PaZrI6 (protactinium zirconium iodide) [P-31m] by r2SCAN+rVV10 → energy offset ΔE to the next same-spin valence band 0.42 eV
RbNp2Cl6 [P-1] by r2SCAN+rVV10 → energy offset ΔE to the next same-spin valence band 0.33 eV
K3Ce(PO4)2 [P21/m] by r2SCAN+U → energy offset ΔE to the next same-spin valence band 0.00 eV, energy spacing ΔE between the α- and β-spin valence-band tops 2.27 eV
Cs2AgYbCl6 (cesium silver ytterbium chloride) [Fm-3m] by r2SCAN+rVV10 → energy offset ΔE to the next same-spin valence band 0.00 eV
Ca3MnBr8 [R-3m] by r2SCAN+U+rVV10 → energy offset ΔE to the next same-spin valence band 0.12 eV
Cs2K2IrO6 (cesium potassium iridium oxide) [C2/m] by r²SCAN → energy offset ΔE to the next same-spin valence band 0.38 eV
TlCaCo2Cl8 [P-1] by r2SCAN+U+rVV10 → energy offset ΔE to the next same-spin valence band 0.12 eV
Cs2TlVOF5 [I4mm] by r2SCAN+U → energy offset ΔE to the next same-spin valence band 1.28 eV, energy spacing ΔE between the α- and β-spin valence-band tops 1.32 eV
Cu2PdF6 (copper palladium fluoride) [C2/c] by r²SCAN → energy offset ΔE to the next same-spin valence band 0.01 eV
AlTi2O4 (aluminum titanium oxide) [I-4] by r2SCAN+U → energy offset ΔE to the next same-spin valence band 0.01 eV
Li4Mn5O10 (lithium manganese oxide) [P-1] by r2SCAN+U → energy offset ΔE to the next same-spin valence band 0.05 eV
Na4Fe3AlO8 (sodium iron aluminum oxide) [P1] by r2SCAN+U → energy offset ΔE to the next same-spin valence band 0.02 eV
La2CuTiSe5 (lanthanum copper titanium selenide) [Cmc21] by r²SCAN → energy offset ΔE to the next same-spin valence band 0.00 eV
Na2TcBr6 [P21/c] by r2SCAN+rVV10 → energy offset ΔE to the next same-spin valence band 0.00 eV
Mg14FeCrO16 [Pmmm] by r2SCAN+U → energy offset ΔE to the next same-spin valence band 1.57 eV
Ag2Cr2SnS6 (silver chromium tin sulfide) [C2/m] by r²SCAN → energy offset ΔE to the next same-spin valence band 0.00 eV
Sr3Fe2Ge3O12 [Ia-3d] by r2SCAN+U → energy offset ΔE to the next same-spin valence band 0.00 eV
Sr2Pb2YCu3O8 [Pmna] by r²SCAN → energy offset ΔE to the next same-spin valence band 0.00 eV
Mn3Ti3Sn2O16 (manganese titanium tin oxide) [Cm] by r2SCAN+U → energy offset ΔE to the next same-spin valence band 0.05 eV
Tl3Sm3NpS8 (thallium samarium neptunium sulfide) [R-3m] by r2SCAN+rVV10 → energy offset ΔE to the next same-spin valence band 0.16 eV
Y2MnO2Se2 [P-4m2] by r²SCAN → energy offset ΔE to the next same-spin valence band 0.19 eV
LiCuMnCl4 (lithium copper manganese chloride) [Imma] by r2SCAN+U → energy offset ΔE to the next same-spin valence band 0.00 eV
K3Ca2OsO6 (potassium calcium osmium oxide) [C2/m] by r²SCAN → energy offset ΔE to the next same-spin valence band 0.01 eV
Ba2Mn2AlF11 (barium manganese aluminum fluoride) [P32] by r2SCAN+U → energy offset ΔE to the next same-spin valence band 0.00 eV, energy spacing ΔE between the α- and β-spin valence-band tops 0.26 eV
Mn2HfTe4 (manganese hafnium telluride) [C2/m] by r2SCAN+rVV10 → energy offset ΔE to the next same-spin valence band 0.00 eV
MnGaBr2F [P4/mmm] by r2SCAN+U → energy offset ΔE to the next same-spin valence band 0.38 eV
RbCrSn2Cl8 (rubidium chromium tin chloride) [P-1] by r2SCAN+U+rVV10 → energy offset ΔE to the next same-spin valence band 0.09 eV
Rb2(O2)Br [C2/m] by r2SCAN+rVV10 → energy offset ΔE to the next same-spin valence band 0.45 eV
Sr3Ir2O7 (strontium iridium oxide) [P2/c] by r²SCAN → energy offset ΔE to the next same-spin valence band 0.00 eV
Ca5Cu6O12 (calcium copper oxide) [P2/c] by r²SCAN → energy offset ΔE to the next same-spin valence band 0.00 eV
Mn2AtBr3 [P-3m1] by r2SCAN+U+rVV10 → energy offset ΔE to the next same-spin valence band 0.00 eV
Mg30MnVO32 (magnesium manganese vanadium oxide) [P4/mmm] by r2SCAN+U → energy offset ΔE to the next same-spin valence band 0.00 eV, energy spacing ΔE between the α- and β-spin valence-band tops 1.15 eV